Calculated properties

compound; symmetry; system; theory; remark; result; expt.
NaBi2NbSe6; C2/m; -; DFT (r2SCAN); -; calculated E_gap 0.29 eV; -
Ni₄Zr₃As₄; Pm; -; hybrid DFT (HSE06); -; calculated E_gap 0.00 eV; -
V₂NiF₁₂; P1̄; -; r2SCAN+U+rVV10; -; E_form -2.70 eV per atom; -
RuMgAgF₆; P3̄1c; -; DFT (r2SCAN); -; "hydrostatic pressure coefficient of the energy gap -31.4 meV/GPa; calculated V(dE_g/dV) 1.61 eV; calculated direct-gap volume deformation potential a_V 1.61 eV; logarithmic volume derivative of the magnetic moment 0.08; bulk modulus 51.3 GPa"; -
a-CoB (atomic ratio Co:B = 84:16); -; -; DFT (r2SCAN); a learned potential made the glass; "density 8.495 g cm⁻³; average coordination number 12.25; average distance between bonded atoms 2.424 Å; energy of formation 0.060 eV per atom"; -
Sn₂PbBa₃O₉; P3̄m1; -; MACE-MPA-0 (machine-learned potential); -; minimum optical phonon frequency ω_min at the Γ point (imaginary modes negative) 33.59 1/cm; -
rhombohedral barium bismuthate; R3̄; -; DFT (r2SCAN); -; density 7.90 g cm⁻³; BaBiO3 (orthorhombic): density 7.88 g/cm³
ordered Cs₂.₅Na₀.₅As; P6₃/mmc; -; r2SCAN+rVV10; -; average electron effective mass 0.26 m_0; -
barium indium niobate (Ba₂InNbO₆); Fm3̄m; (110) facet, terminated by 2 O over Ba₂InNbO₂; DFT (r2SCAN); -; γ_surf 1.37 J/m^2; -
ZnBiRbSe₃; P2₁/m; -; r2SCAN+rVV10; -; "main component V_zz of the EFG tensor at Rb -1.60 ×10²¹ V/m²; EFG asymmetry parameter η at the Rb site 0.74; size of the Rb NMR quadrupolar coupling C_Q 5.16 MHz; highest-frequency Rb NQR line 2.81 MHz; main component V_zz of the EFG tensor at Bi -8.49 ×10²¹ V/m²; EFG asymmetry parameter η at the Bi site 0.32"; -
OsGa3; P42/mnm; -1.2% biaxial strain in the (001) plane; DFT (r2SCAN); -; "cell parameter a 6.406 Å; cell parameter along the c axis 6.872 Å; density 9.409 g cm⁻³; mean nearest-neighbour distance 2.438 Å; d_min(Os–first shell) 2.404 Å; longest Os bond length in the first coordination shell 2.918 Å"; -
ordered Mg₀.₇₅Zn₀.₂₅Se; P4̄3m; mobile electrons; HSE06 + SOC; -; "Seebeck coefficient α for a doping density of 1e+18/cm³ at 600 K -372 μV K⁻¹; Seebeck coefficient α for a doping density of 1e+19/cm³ at 600 K -186 μV K⁻¹; Seebeck coefficient α for a doping density of 1e+20/cm³ at 600 K -58 μV K⁻¹"; -
Rb₆Si₂O₇; P2₁/c; at a temperature of 300 K; DFT (r2SCAN); -; "phonon frequency below which 50% of the heat is carried 32 1/cm; phonon frequency below which 90% of the heat is carried 170 1/cm"; -
cubic Ca (111) deposited on tetragonal Y₂BiO₂ (101); -; -; r2SCAN+rVV10; -; "work per unit area to separate the interface into two free surfaces 1.79 J/m^2; shortest interfacial contact distance 2.21 Å; contact potential V_c -0.509 eV"; -
ScTiCoRu; P4mm; -; DFT (r2SCAN); -; "small-sphere absorption in water over the 400–700 nm range 8.7 μm²/μm³; small-sphere absorption in water over the 700–1350 nm range 4.2 μm²/μm³"; -
Mn₂LiRb₃Br₉; P3̄m1; -; hybrid DFT (HSE06); -; calculated E_gap 0.00 eV; -
Ni2PtCu5; I4/mmm; -; DFT (r2SCAN); -; "G-modulus 65.4 GPa; elastic modulus 176 GPa; negative ratio of transverse to axial strain 0.35; density 11.2 g cm⁻³; bulk modulus 191 GPa; elastic anisotropy index Aᵁ 1.5"; -
MoTaO₄; I4₁md; -; r2SCAN+U shifted to the HSE06 gap; -; "static refractive index n(0) 2.82; high-frequency dielectric constant 7.94; real refractive index (589 nm) 3.05; birefringence Δn at long wavelengths 0.427; double refraction for 589 nm light 1.519; direct absorption onset at α = 1 μm⁻¹ 1.31 eV"; -
Fm-3m LiH(100) on P63/m PrBr3(10-11); -; -; r2SCAN+rVV10 with HSE06 band edges; 4f levels left out; "valence band step from PrBr₃ to LiH 2.55 eV; conduction band step from PrBr₃ to LiH 2.20 eV"; -
La2IrAuC; P4/mmm; -; DFT (r2SCAN); -; "real part of the dielectric function at 633 nm -4.1; imaginary part of the dielectric function at 633 nm 13"; -
Nb3Mo; P4/mmm; -; DFT (r2SCAN); -; "Im ε_inter at ħω = 0.5 eV 48; Im ε_inter at ħω = 0.75 eV 19; Im ε_inter at ħω = 1 eV 16; Im ε_inter at ħω = 1.25 eV 20; Im ε_inter at ħω = 1.5 eV 22; Im ε_inter at ħω = 2 eV 23"; -
Zn₂CdSTe₂; I4̄m2; under uniaxial strain of -3% in the [001] direction; DFT (r2SCAN); -; minimum optical phonon frequency ω_min at the Γ point (imaginary modes negative) 39.25 1/cm; -
PdIn2; I4/mcm; (100) surface, 6.5 Å film; MACE-MPA-0 (machine-learned potential); -; γ_surf 0.74 J/m^2; -
Al₃Mn₄V; P4/mmm; -; DFT (r2SCAN); -; "main component V_zz of the EFG tensor at V 1.46 ×10²¹ V/m²; EFG asymmetry parameter η at the V site 0.00; size of the V NMR quadrupolar coupling C_Q 1.84 MHz; highest-frequency V NQR line 0.395 MHz"; -
ordered Hf₀.₅Ti₀.₅Ru; Fm3̄m; -1.2% equibiaxial strain in (001); SevenNet-0 (machine-learned potential); without LO-TO splitting; highest optical phonon frequency at Γ 177 1/cm; -
NbEuNaKO₅; P4/nmm; -; DFT (r2SCAN); -; E_form -2.77 eV per atom; -
Au₉Ca₃Si₂; Pnnm; -; DFT (r2SCAN); -; "Drude plasma energy ħΩ_p 3.60 eV; root mean square (RMS) electron velocity on the Fermi surface 5.43 ×10⁵ m/s; ρλ 22.1 ×10⁻¹⁶ Ω m²; minimum unscreened plasma frequency 3.17 eV; Drude plasma energy (maximum over directions) 4.13 eV; ρ_0λ along the best axis 17.3 ×10⁻¹⁶ Ω m²"; -
ye'elimite (calcium sulfoaluminate); I4̄3m; -; DFT (r2SCAN); -; "E_hull 53 meV per atom; cohesion energy 5.97 eV per atom; density 2.50 g cm⁻³"; Ca4Al6O12(SO4) (cubic): density 2.61 g/cm³
ZrV₂S₅Te; P3m1; -; r2SCAN+D3(BJ); -; mean atomic volume 20.4 Å³ per atom; -
Al₂AgY₅; I4/mcm; -; DFT (r2SCAN); -; "Im ε_inter at ħω = 3 eV 5.6; Im ε_inter at ħω = 5 eV 5.6"; -
HfAgF₆; Fm3̄m; -; DFT (r2SCAN); -; "E_hull 82 meV per atom; cohesion energy 4.78 eV per atom; density 4.47 g cm⁻³; formation energy with SOC -2.963 eV per atom"; -
FeCoMg₃S₅; P1; -; DFT (r2SCAN); -; "G-modulus 23 GPa; elastic modulus 61 GPa"; -